First-principles data

When TiTa2Ge2 (space group P4/mbm) is calculated with DFT-r2SCAN, the Ti 3d partial density of states at the Fermi level per eV per Ti atom is 0.56, the Ta 5d partial density of states at the Fermi level per eV per Ta atom is 0.30, the Ge 4s partial density of states at the Fermi level per eV per Ge atom is 0.004 and the Ge 4p partial density of states at the Fermi level per eV per Ge atom is 0.042. We ran r2SCAN+U on tetragonal ZnFe5O8 (zinc iron oxide) (space group I-4m2) and found that its ΔEf is -1.67 eV per atom. We ran RPA, on RPBE's structures on the orthorhombic Dy-Ni-Ir compound Dy4Ni3Ir (0 0 1) surface (space group Pmm2) and found that its RPA adsorption energy of CO is -1.67 eV. When triclinic CuV2O6 (copper vanadium oxide) (space group P-1) is calculated with Boltzmann equation in the hybrid HSE06, the relative coherence contribution to the lattice thermal conductivity at 300 K (HSE06) is 10.2 % and the average frequency-normalised phonon broadening at 300 K at the HSE06 level is 3.2 %.